Calculated properties

Crystal & Symmetry & Method & Result \\
\hline
wilkmanite (Ni$_{3}$Se$_{4}$) & C2/m & MACE-MPA-0 (machine-learned potential) & cell volume (14 atoms) 237.5 Å³; volume per atom 16.97 Å³ \\
ordered Mg$_{0.4}$Cd$_{0.6}$S & Imm2 & r2SCAN & cell volume (20 atoms) 485.1 Å³ \\
HfNiPtPd & Pmmm & SevenNet-l3i5 (machine-learned potential) & cell volume 61.30 Å³; number of atoms in the cell 4 \\
Sc$_{2}$FeIn & P4/mmm & PET-OMat-S (machine-learned potential) & cell volume 75.05 Å³; number of formula units Z 1; volume per atom 18.76 Å³ \\
Nb$_{2}$CIn MAX phase & - & PBEsol & cell volume (Z = 2) 123.9 Å³; volume per atom 15.49 Å³ \\
TaRuCo & P63/mmc & MACE-MPA-0 (machine-learned potential) & cell volume 84.41 Å³; number of formula units Z 2 \\
ZnCuSn$_{2}$O$_{6}$ & Cm & PBE & cell volume (Z = 2) 274.8 Å³ \\
CoIr$_{3}$ & Pm$\bar{3}$m & r2SCAN & cell volume (4 atoms) 54.16 Å³; volume per atom 13.54 Å³ \\
Ta2AlC MAX phase & P63/mmc & BEEF-vdW & cell volume (Z = 2) 115.5 Å³; volume per atom 14.44 Å³ \\
HfSi & Cmcm & HSE06 & cell volume (Z = 4) 135.5 Å³; volume per atom 16.93 Å³ \\
ordered W$_{0.75}$Mo$_{0.25}$ & Immm & PBEsol & cell volume 124.8 Å³; number of atoms in the cell 8 \\
Cs$_{8}$KYZr$_{3}$Sb$_{4}$As$_{4}$ & C2 & r2SCAN & cell volume (Z = 2) 1838 Å³ \\
MnSb$_{2}$ & Pnnm & LDA & cell volume 117.4 Å³; number of atoms in the cell 6 \\
C$_{13}$H$_{19}$BO$_{3}$ & P$\bar{1}$ & r2SCAN+rVV10 & cell volume (Z = 2) 601.2 Å³; volume per atom 8.350 Å³ \\
ordered Zn$_{2}$Sn$_{0.5}$Ge$_{0.5}$O$_{4}$ & C2/m & r2SCAN & cell volume 620.8 Å³; number of atoms in the cell 56 \\
Zn$_{5}$Cu$_{4}$ & I4/mmm & r2SCAN & cell volume (Z = 2) 227.3 Å³ \\
rock-salt AgCl & Fm$\bar{3}$m & PET-OMAD-S (machine-learned potential) & cell volume (8 atoms) 161.5 Å³ \\
Sc$_{7}$IrMo$_{8}$O$_{32}$ & C2/m & r2SCAN+U & cell volume 1108 Å³; number of atoms in the cell 96 \\
Pd$_{2}$Te$_{4}$Se$_{3}$ & R3 & r2SCAN+rVV10 & cell volume (hexagonal axes, 27 atoms) 639.9 Å³; volume per atom 23.70 Å³ \\
CaLaPd$_{2}$As$_{2}$ & P$\bar{3}$m1 & PBEsol & cell volume 127.5 Å³; number of formula units Z 1; volume per atom 21.25 Å³ \\
NiRuAl6 & P-6m2 & PBE & cell volume (Z = 1) 120.4 Å³ \\
Cd$_{4}$TeSe$_{3}$ & Pmm2 & r2SCAN+rVV10 & cell volume 238.7 Å³; number of formula units Z 1 \\
ZrSn$_{2}$O$_{6}$ & P$\bar{3}$1m & PBEsol & cell volume (Z = 1) 109.9 Å³ \\
HgSiNAs & P3m1 & PBE & cell volume 77.41 Å³; number of formula units Z 1; volume per atom 19.35 Å³ \\
CsCo$_{2}$O$_{4}$ & I$\bar{4}$ & r2SCAN & cell volume (14 atoms) 268.1 Å³; volume per atom 19.15 Å³ \\
Ni$_{4}$CrCl$_{10}$ & Pnnm & r2SCAN+U+rVV10 & cell volume (Z = 2) 584.4 Å³ \\
Cr2SiO4 & Fddd & r2SCAN+U & cell volume (Z = 8) 615.4 Å³ \\
Al$_{4}$Sb$_{3}$N & P$\bar{4}$3m & TPSS & cell volume (Z = 1) 186.0 Å³; volume per atom 23.25 Å³ \\
Rb$_{2}$CuPu$_{3}$O$_{12}$ & P$\bar{1}$ & r2SCAN & cell volume 307.3 Å³; number of formula units Z 1 \\
Ag3AuS2 & Ibam & HSE06 & cell volume (Z = 4) 486.6 Å³ \\
AlB3N2P2 & P21/m & PBE+D3(BJ) & cell volume (Z = 2) 205.3 Å³ \\
double perovskite Sr$_{2}$InSbO$_{6}$ & - & PBE & cell volume 277.2 Å³; number of atoms in the cell 20 \\